Crystal; Symmetry; Method; Density of states at the Fermi level [per eV per atom]
orthorhombic FeNiGaAl; Pmmm, #47; r²SCAN; 0.31
monoclinic La₁₂Cu₁₀O₃₁; C2, #5; r²SCAN; 0.12
tetragonal TiRh₅Zn₄; P4/mmm, #123; r²SCAN; 0.38
trigonal La₂Au₆In; P3̄m1, #164; r²SCAN; 0.46
hexagonal U₃NiRu₂Al₃; P6̄2m, #189; r²SCAN; 0.41
orthorhombic Pt₃Cu₃Zn₂; Pmmm, #47; r²SCAN; 0.26
tetragonal SrFeRhGe₂; I4̄m2, #119; r²SCAN; 0.39
cubic Ba₂FeInO₆; Fm3̄m, #225; r2SCAN+U; 0.23
La2ScRh4Sb3; P-4m2; r²SCAN; 0.63
hexagonal NaHg₂; P6/mmm, #191; r²SCAN; 0.32
cubic La₃CSb; Pm3̄m, #221; r2SCAN+rVV10; 0.71
cubic NbFeCoIn; F4̄3m, #216; r²SCAN; 0.42
LaGa2Al4; Cmmm; r²SCAN; 0.49
hexagonal YScAl₆; P6̄m2, #187; r²SCAN; 0.39
monoclinic K₃Mn₂O₈; C2/m, #12; r2SCAN+U; 0.29
tetragonal Mn₃Zn; P4/mmm, #123; r²SCAN; 0.55
Mg8Ru; I4/mmm; r²SCAN; 0.29
Ce3Ir2Cu2Si4; Immm; r²SCAN; 0.74
TiCrCo; Amm2; r²SCAN; 0.88
rhombohedral Ca₃ZrTa₃N₈; R3̄m, #166; r²SCAN; 0.15
monoclinic BaAsN; C2/m, #12; r2SCAN+rVV10; 0.43
monoclinic AuSe₂; P2₁/m, #11; r²SCAN; 0.041
Sc4IrPt3; Pmmm; r²SCAN; 0.49
Bi2CoO6; P321; r2SCAN+U; 0.34
NbVZn4; F-43m; r²SCAN; 0.80
tetragonal Y₂Ir₃AuGe₄; P4̄m2, #115; r²SCAN; 0.45
orthorhombic PaTcH₅; Immm, #71; r²SCAN; 0.19
monoclinic Sc₈Zn₂In; C2/m, #12; r²SCAN; 0.80
tetragonal VW₂B₂; P4/mbm, #127; r²SCAN; 0.41
tetragonal YRh₂Ga₂; I4/mmm, #139; r²SCAN; 0.43
rhombohedral Fe₆CoPt₁₂; R3̄, #148; r²SCAN; 0.69
Hf3NbC2As2; P3m1; r²SCAN; 0.43